When BeHgTe4Zn2 (space group R3m, rhombohedral) is calculated with PET-OMAD-S (machine-learned potential), the mean atomic volume is 28 A^3/atom.

We ran r2SCAN on O7Ru2Y2 pyrochlore and found that its B0 is 208 GPa.

We ran optB88-vdW on Al5As2BiP2 (space group R3m, rhombohedral) (biaxial ε∥ = -0.5%, (0001) plane) and found that its electronic density of states near the Fermi level (within about 0.2 eV) is 0.079 states/eV per atom, its elastic strain energy is 0.523 meV atom⁻¹ and its direction-averaged in-plane stress σip (positive for tension) is -0.687 GPa.

We ran r2SCANh on Cd7Mg8P32PdSi16 (space group P-4, tetragonal) and found that its formation energy is -0.4 eV/atom.